Compound; Symmetry; Case; Theory; Remark; Result; observed
AlAs; P42/mnm; -; GGA-PBEsol; doubtful; thermodynamic Grüneisen parameter γth at room temperature 0.385; AlAs (F-43m): Grüneisen parameter 0.66 (high-temperature value, thermal expansion)
half-Heusler yttrium palladium bismuthide; F-43m; -; GW (G0W0 from HSE06); -; "QP renormalization factor Z_VBM 0.75; quasiparticle weight at the conduction band minimum 0.76"; -
Pd4PtIn5; P4/mmm; -; r2SCAN meta-GGA; -; "unscreened plasma frequency 7.23 eV; Fermi velocity vF (rms) 10.7 ×10⁵ m/s; ρλ 10.2 ×10⁻¹⁶ Ω m²; smallest principal plasma frequency 6.91 eV; maximum plasma frequency 7.38 eV; ρλ along the most favorable axis 9.73 ×10⁻¹⁶ Ω m²"; -
B1 potassium hydride; -; H self-interstitial (H_i); r2SCAN with HSE06 band edges; further charges may be stable; "ZPL (h⁺ capture at q = -1) 2.93 eV; Franck–Condon shift for hole capture at charge -1 1.71 eV; PL peak position for radiative hole capture by the -1 charge state 1.22 eV; 300 K emission peak width (FWHM) for capture of a VBM hole by the -1 charge state 0.78 eV"; -
LaPdZn2Si; I4mm; -; GGA-PBEsol; -; ΔHf -0.6 eV atom⁻¹; -
Ga2GeTe; I-42d; -; AMSET without the carriers' screening of phonons (r2SCAN's bands fitted to HSE06's, with spin-orbit coupling); -; "S (AMSET, ne = 10¹⁹ cm⁻³, T = 900 K) -301 μV K⁻¹; inverse electron lifetime due to polar phonons in the impurity-free crystal at 900 K 27.2 per ps; fraction of electron scattering due to polar phonons in the pure crystal at 900 K 71 %; electrical conductivity at an electron concentration of 10¹⁹ cm⁻³ and 900 K (AMSET) 362 S/cm"; -
ZnInGaSe2S2; P1; p-type conduction; HSE06 with spin–orbit coupling; -; "Seebeck coefficient at 900 K and a carrier concentration of 1e+18 cm⁻³ 736 μV K⁻¹; Seebeck coefficient at 900 K and a carrier concentration of 1e+19 cm⁻³ 538 μV K⁻¹; Seebeck coefficient at 900 K and a carrier concentration of 1e+20 cm⁻³ 343 μV K⁻¹; Seebeck coefficient at 900 K and a carrier concentration of 1e+21 cm⁻³ 167 μV K⁻¹"; -
CrTiGeO6; P4_2nm; -; r2SCAN+U; -; "mean atoms-in-molecules (AIM) basin volume for Cr 6.8 Å³; mean atoms-in-molecules (AIM) basin volume for Ti 6.7 Å³; mean atoms-in-molecules (AIM) basin volume for Ge 6.0 Å³; mean atoms-in-molecules (AIM) basin volume for O 11.4 Å³"; -
CoIr–a-Al2O3 interface; -; -; r2SCAN with HSE06 band edges; "a learned potential made the glass; doubtful"; ΦBp 3.54 eV; -
Ac2H2TeSe; P-3m1; -; r2SCAN meta-GGA; -; energy separation ΔE to the next valence band 0.00 eV; -
R-3m NaYS2(10-14) on Fm-3m CaTe(100); -; -; r2SCAN+rVV10 with HSE06 band edges; -; "VBO (NaYS2 relative to CaTe) -1.19 eV; CBO (NaYS2 relative to CaTe) -0.03 eV"; -
VI2Br; C2/m; -; HSE06 hybrid DFT; -; maximum absolute site-projected moment within V spheres 1.91 μB; -